Computed values

Formula & Space group & Functional & Cell volume (Z = 2) [Å³] & Volume per atom [Å³] \\
\hline
Cu2PS4 & I-42m & PBEsol & 260.3 & 18.59 \\